DFT (r2SCAN) predicts that Mg2LaCa2 [Cmcm] has a magnetic moment at the La site of 0.08 μ_B.

DFT (r2SCAN) predicts that RhCoS4 [P2_1/c] has a magnetic moment at the Co site of 1.62 μ_B and a magnetic moment at the Rh site of 0.22 μ_B.

DFT (r2SCAN) gives K3Yb(PO4)2 [C2/m] a magnetic moment at the Yb site of 0.93 μ_B.

DFT (r2SCAN) predicts that NiCoLaSi2 [I-4m2] has a magnetic moment at the Co site of 1.23 μ_B and a magnetic moment at the Ni site of 0.32 μ_B.

DFT (r2SCAN) predicts that Sn3La5Sr [P6_3/mcm] has a magnetic moment at the Sn site of -0.06 μ_B.

r²SCAN+U gives PuTlNaBr6 [P-31c] a magnetic moment at the Pu site of 4.04 μ_B and a magnetic moment at the Br site of -0.04 μ_B.

DFT (r2SCAN) predicts that Ga2CrMo5 [P-4m2] has a magnetic moment at the Cr site of 1.63 μ_B.

DFT (r2SCAN) gives Np4EuN5 [R-3m] a magnetic moment at the Eu site of 6.57 μ_B.

DFT (r2SCAN) predicts that Sr2PtAlO6 [R-3m] has a magnetic moment at the Pt site of 0.28 μ_B.

DFT (r2SCAN) gives ZrRhLi4O6 [C2] a magnetic moment at the Rh site of 0.53 μ_B.

r²SCAN+rVV10 gives U2Tl3NaS6 [C2/m] a magnetic moment at the U site of 1.85 μ_B.

DFT (r2SCAN) predicts that BiZn2La5 [I4/mcm] has a magnetic moment at the Zn site of 0.06 μ_B.

r²SCAN+U gives CoNa3K3F8 [R-3m] a magnetic moment at the Co site of 2.65 μ_B.

DFT (r2SCAN) gives RhMnZr2 [Fm-3m] a magnetic moment at the Zr site of -0.44 μ_B, a magnetic moment at the Mn site of 3.36 μ_B and a magnetic moment at the Rh site of 0.36 μ_B.

DFT (r2SCAN) gives Ti2NiS4 [C2/m] a magnetic moment at the Ni site of 0.85 μ_B and a magnetic moment at the Ti site of -0.33 μ_B.

DFT (r2SCAN) gives Mn3RhPd12 [P4/mmm] a magnetic moment at the Rh site of 1.26 μ_B.